Calculated properties

In experiments on BeCl2 (phase not stated), the refractive index is 1.719 (293 K). When beryllium dichloride in P2<sub>1</sub>3 is calculated with PBE0, of the electrons alone, at long wavelengths, the birefringence δ is 0.000 and the refractive index (RI) is 1.669. When BaMgS<sub>3</sub>Zn in Pmn2<sub>1</sub> is calculated with r2SCAN, of the electrons alone, at long wavelengths, the birefringence δ is 0.077 and the refractive index (RI) is 2.139. When MoO<sub>5</sub>Zr in P4/nmm is calculated with r2SCAN, of the electrons alone, at long wavelengths, the birefringence δ is 0.168 and the refractive index (RI) is 1.999. When Al<sub>2</sub>GeTe in I-42d is calculated with r2SCANh, of the electrons alone, at long wavelengths, the birefringence δ is 0.025 and the refractive index (RI) is 3.093. When Ca<sub>3</sub>MoO<sub>6</sub> in P2<sub>1</sub>/c is calculated with r2SCAN, of the electrons alone, at long wavelengths, the birefringence δ is 0.049 and the refractive index (RI) is 2.097. As measured, Ca2Nb2O7 (P21) has a refractive index of 2.16 (single crystal, middle principal value). We ran r2SCANh, of the electrons alone, at long wavelengths on layered perovskite calcium pyroniobate in P2<sub>1</sub> and found that its birefringence δ is 0.103 and its refractive index (RI) is 2.058. We ran r2SCANh, of the electrons alone, at long wavelengths on palmierite-type Ba<sub>3</sub>Nb<sub>2</sub>O<sub>8</sub> in R-3m and found that its birefringence δ is 0.030 and its refractive index (RI) is 1.858. When BiO<sub>4</sub>Sc in I4<sub>1</sub>md is calculated with r2SCAN, of the electrons alone, at long wavelengths, the birefringence δ is 0.072 and the refractive index (RI) is 2.359. Measurements on Si2ON2 (Cmc21) find a refractive index of 1.74 (sinoite, at 589 nm, least principal value). When sinoite (disilicon dinitride oxide) is calculated with HSE06, of the electrons alone, at long wavelengths, the birefringence δ is 0.102 and the refractive index (RI) is 1.769. When Ca2ZrO4 in P4122 is calculated with r2SCANh, of the electrons alone, at long wavelengths, the birefringence δ is 0.009 and the refractive index (RI) is 1.836. We ran r2SCANh, of the electrons alone, at long wavelengths on HgO<sub>5</sub>Si<sub>2</sub> in P2<sub>1</sub>/c and found that its birefringence δ is 0.139 and its refractive index (RI) is 1.632. When As<sub>2</sub>BaCa<sub>2</sub>O<sub>8</sub> in R-3m is calculated with HSE06, of the electrons alone, at long wavelengths, the birefringence δ is 0.014 and the refractive index (RI) is 1.774.